With HSE06+D3, we obtain for aluminium sulfide (No. 160) a cell volume (hexagonal axes, Z = 6) of 560.7 Å³ and a volume per atom of 18.69 Å³. With PET-OMAD-S (machine-learned potential), we obtain for Hg₂BiBr (No. 156) a conventional cell volume of 125.1 Å³ and a number of formula units Z of 1. With HSEsol, we obtain for Li₂Mg₃Te₄ (No. 111) a cell volume (Z = 1) of 264.2 Å³. With r2SCAN meta-GGA, we obtain for CaCu₂SiS₄ (No. 31) a conventional cell volume (16 atoms) of 317.6 Å³. Calculations on Mg₂ZrTiO₆ (No. 12) with HSE06 hybrid DFT yield a unit-cell volume of 217.8 Å³ and a number of atoms in the cell of 20. Calculations on MnInSn (No. 107) with DFT (PBEsol) yield a volume of the conventional unit cell of 122.6 Å³ and a number of atoms in the cell of 6. With r2SCAN meta-GGA, we obtain for Ni₃Au₂Sn₂ (No. 166) a unit cell volume (hexagonal axes, 21 atoms) of 329.7 Å³. With HISS+SOC, we obtain for K₂NaLuF₆ (No. 87) a conventional cell volume (Z = 2) of 325.9 Å³. With r²SCAN+rVV10, we obtain for Cs₂LiLaI₆ (No. 164) a unit cell volume (Z = 1) of 437.1 Å³ and a volume per atom of 43.71 Å³. With DFT (PBEsol), we obtain for Au₆Ag₅Cu (No. 71) a unit cell volume (24 atoms) of 393.1 Å³. Calculations on Y2TeH4 (R-3m) with r2SCAN meta-GGA yield a volume of the unit cell (hexagonal axes, Z = 3) of 290.5 Å³. Calculations on La₂PdCuGe₂ (No. 187) with DFT-LDA yield a cell volume V of 127.5 Å³ and a number of formula units Z of 1. With r2SCAN meta-GGA, we obtain for La₁₆Au₂₃Al₇SiI (No. 1) a volume of the unit cell of 1171 Å³ and a number of atoms in the cell of 48. With r2SCAN meta-GGA, we obtain for BaRh₂Ge₂ (No. 139) a cell volume V of 215.9 Å³ and a number of atoms in the cell of 10. With DFT (PBEsol), we obtain for RuOs₃Al₈ (No. 71) a unit cell volume (24 atoms) of 330.2 Å³. Calculations on TiMoN (Fdd2) with r2SCAN meta-GGA yield a unit cell volume of 287.2 Å³ and a number of atoms in the cell of 24. Calculations on Cs₂NaBF₆ (No. 225) with r2SCAN meta-GGA yield a unit cell volume of 594.8 Å³, a number of formula units Z of 4 and a volume per atom of 14.87 Å³. With HSE06+D3, we obtain for Ce₃Ga₃Ge₂O₁₀S₃ (No. 190) a unit cell volume (42 atoms) of 638.4 Å³. With PET-OMAD-S (machine-learned potential), we obtain for Bi₅CN₄ (No. 87) a conventional cell volume of 344.7 Å³ and a number of formula units Z of 2. Calculations on MnNi₅Zn₆ (No. 71) with r2SCAN meta-GGA yield a unit cell volume of 287.1 Å³, a number of formula units Z of 2 and a volume per atom of 11.96 Å³. Calculations on KNbSe3 (R3m) with DFT (PBEsol) yield a cell volume V (hexagonal axes, 15 atoms) of 407.2 Å³. With DFT (PBEsol), we obtain for CdZn₅Se₄TeS (No. 143) a conventional cell volume (12 atoms) of 282.8 Å³ and a volume per atom of 23.57 Å³. Calculations on RbLi₃S₂ (No. 12) with r2SCAN meta-GGA yield a unit-cell volume of 494.5 Å³ and a number of atoms in the cell of 24. With PET-OMat-S (machine-learned potential), we obtain for EuHg (No. 221) a volume of the unit cell of 59.24 Å³, a number of formula units Z of 1 and a volume per atom of 29.62 Å³.